formula & symmetry & theory & unscreened plasma energy of the conduction electrons [eV] & minimum Drude plasma frequency over polarization directions [eV] & lowest volume plasmon energy E_p [eV] & −Re(ε)/Im(ε) at a wavelength of 633 nm & absorptance averaged over the solar spectrum in the opaque limit [%] & visible light transmittance of a 10 nm film [%] \\
\hline
Zr₄IrCu & I422 & r2SCAN & 2.56 & 2.41 & 8.89 & 0.25 & 36 & 22 \\